{"compound": "Y2CBr2", "space_group": "R-3m, #166", "system": "+1.2% shear strain between [11-20] and [0001]", "method": "r2SCAN+D3(BJ)", "remark": "without LO-TO splitting", "highest optical phonon frequency at Γ [1/cm]": 516}
{"compound": "Ba2Nb6O15(TeO3)2", "space_group": "C2/m", "method": "r2SCAN with spin–orbit coupling", "magnitude of the valence-band spin splitting [meV]": 0.00, "valence-band linear Rashba/Dresselhaus spin-splitting coefficient [eV Å]": 0.00, "conduction-band spin splitting [meV]": 0.00, "conduction band spin splitting parameter α_c [eV Å]": 0.00}